crystal & space group & theory & result \\
\hline
Rb2AsGeH & P21/m & PET-MAD-S 1.6 (machine-learned potential) & volume of the unit cell (Z = 2) 283.9 Å³; volume per atom 28.39 Å³ \\
Li$_5$AgB$_6$C$_6$ & No. 166 & r²SCAN & cell volume (hexagonal axes) 430.9 Å³; number of formula units Z 3 \\
sudburyite (PdSb) & No. 194 & AM05 & unit-cell volume (4 atoms) 81.88 Å³ \\
AgAlSe2 & P42/m & GGA-PBEsol & unit cell volume (8 atoms) 224.6 Å³ \\
AgRhSe$_2$ & No. 166 & PET-OMAD-S (machine-learned potential) & cell volume V (hexagonal axes) 223.8 Å³; number of formula units Z 3 \\
trigonal Ba2PtCl2 (barium platinum chloride) & P-3m1 & GGA-PBE & cell volume V 168.6 Å³; number of atoms in the cell 5 \\
Co$_6$Zn$_2$CdSi$_3$ & No. 65 & HSE & unit cell volume 272.5 Å³; number of atoms in the cell 24 \\
GeTa$_4$C$_4$Sn & No. 82 & GGA-PBEsol & unit cell volume 317.6 Å³; number of atoms in the cell 20 \\
ScSbO$_3$ & No. 160 & r2SCAN+rVV10 & volume of the conventional unit cell (hexagonal axes) 218.4 Å³; number of formula units Z 3 \\
W$_2$Al & No. 139 & MACE-MPA-0 (machine-learned potential) & unit-cell volume (6 atoms) 92.71 Å³; volume per atom 15.45 Å³ \\
Sc$_3$PtNi$_2$ & No. 123 & MACE-MPA-0 (machine-learned potential) & volume of the conventional unit cell (6 atoms) 99.80 Å³ \\
TiRuGe & Ima2 & GGA-PBEsol & unit cell volume 524.9 Å³; number of formula units Z 12 \\
CeCoCu & No. 62 & r²SCAN & volume of the conventional unit cell (12 atoms) 205.2 Å³ \\
Co16Al15B & Fm-3m & r²SCAN & cell volume (128 atoms) 1425 Å³; volume per atom 11.13 Å³ \\
Cs$_2$SiAsP & No. 46 & GGA-PBEsol & volume of the unit cell (20 atoms) 671.4 Å³; volume per atom 33.57 Å³ \\
Nb$_6$MoZn & No. 139 & r²SCAN & cell volume V (16 atoms) 276.8 Å³; volume per atom 17.30 Å³ \\